InSb₂S₄F (No. 12) by r²SCAN + SOC -> intrinsic Seebeck coefficient along the direction of highest electrical conductivity at 900 K -736 μV K⁻¹, thermopower S at 900 K (undoped, direction of second-highest electrical conductivity) -396 μV K⁻¹, Seebeck coefficient α without doping (third most conductive axis, T = 900 K) -31 μV K⁻¹